Calculated properties

r2SCAN predicts that hexagonal BPrPt₄(101̄0) (P6/mmm) (terminated by Pr₂Pt₂ over PtB) has a workfunction of 3.87 eV. PBEsol predicts that rhombohedral B₄NZr₃(011̄8) (R3̄m) has a workfunction of 3.78 eV. r2SCAN gives orthorhombic B₆Mo₅(131) (Cmmm) a workfunction of 4.76 eV. HSE06 gives orthorhombic AuCuZn₂(100) (Pmmn) (4.4-Å-thick slab) a workfunction of 4.53 eV. r2SCAN gives tetragonal Ca₁₀FSi₆(112) (I4̄2m) (terminated by Ca over Ca₂F, Ca and 2 Ca) a workfunction of 2.72 eV. WC gives monoclinic Al₄Cu₅Ni(010) (Cm) (4.1-Å-thick slab) a workfunction of 4.47 eV. r2SCAN predicts that the (001) surface of YNi2B2C (I4/mmm) (ending in B over 2 Ni) has a workfunction of 5.59 eV. r2SCAN gives the (021) surface of orthorhombic ZrGe₂ (zirconium digermanide) (Cmcm) a workfunction of 4.67 eV. r2SCAN predicts that cubic ordered V₃Ge₀.₅Si₀.₅(111) (Pm3̄) has a workfunction of 4.05 eV. r2SCAN+D4 predicts that hexagonal ordered Ba₀.₅Ca₀.₅As(112̄0) (P6̄m2) (9.4-Å-thick slab) (remark: doubtful) has a workfunction of 2.58 eV. r2SCAN gives tetragonal GaIr₂LaP(001) (P4/nmm) (terminated by La over Ir) a workfunction of 2.16 eV. PBEsol gives an isolated sheet of GeScTe₃ a workfunction of 5.33 eV. r2SCAN predicts that monoclinic Fe₅Ga₂Si(010) (C2/m) has a workfunction of 4.43 eV. BEEF-vdW predicts that orthorhombic BaHg₂(110) (Imma) (6.5-Å-thick slab) has a workfunction of 3.07 eV. PBEsol predicts that an isolated sheet of ClS₃Se₈Zr₆ (large pair separation) (remark: doubtful) has a workfunction of 5.04 eV. r2SCAN gives the (110) surface of HfCr2 (Fd-3m) (ending in HfCr over Cr) a workfunction of 3.99 eV. r2SCAN+rVV10 gives the (001) surface of BaPt2P (I41/amd) (ending in half a plane of Pt over BaP) a workfunction of 1.86 eV. r2SCAN gives the (011) surface of CrSn2 (Fddd) (ending in Sn over Cr) a workfunction of 4.23 eV. r2SCAN gives the (10-10) surface of YCuSi (P63/mmc) (ending in CuSi over CuSi) a workfunction of 4.67 eV. r2SCAN predicts that monoclinic MoSSb₂(100) (C2/m) (terminated by Sb over Sb, S and Sb) has a workfunction of 4.42 eV. r2SCAN gives monoclinic nickel diphosphide(001) (C2/c) (terminated by P over Ni) a workfunction of 5.19 eV. r2SCAN gives the (0001) surface of Y3As2P (P-3m1) (ending in half a plane of Y over As, Y and P) a workfunction of 1.90 eV. r2SCAN gives monoclinic Au₃La₄Ru(100) (Pm) (terminated by half a plane of LaAu over Au) a workfunction of 2.83 eV. r2SCAN gives tetragonal C₂LaRh(112) (P4₁) (terminated by Rh over LaRh₂) a workfunction of 3.02 eV. r2SCAN predicts that the (0001) surface of Yb3AuIn3Ge2 (P-62m) (ending in Yb3Au over In3Ge2) has a workfunction of 3.43 eV. r2SCAN predicts that the (001) surface of NiZnAl4 (I4/mcm) (no spin) has a workfunction of 4.29 eV. r2SCAN predicts that trigonal GaMn₃V₂(112̄1) (P3̄m1) has a workfunction of 4.02 eV. r2SCAN predicts that AuCu3-type Tl₃Y(111) (10.8-Å-thick slab) has a workfunction of 3.79 eV. r2SCAN gives the (001) surface of orthorhombic FeB (iron monoboride) (Cmcm) (terminated by half a plane of FeB over FeB) a workfunction of 4.69 eV. In the lab, FeB (Pnma) shows a work function of 3.6 eV. r2SCAN predicts that hexagonal FeNb₄S₈(0001) (P6₃/mmc) (terminated by Fe over 4 S) has a workfunction of 3.64 eV. r2SCAN predicts that tetragonal Co₄Ni(101) (I4/m) (terminated by half a plane of Ni over Co) has a workfunction of 4.41 eV. r2SCAN gives rhombohedral As₂Mg₂Sn₇Te₈(0001) (R3̄m) a workfunction of 6.29 eV.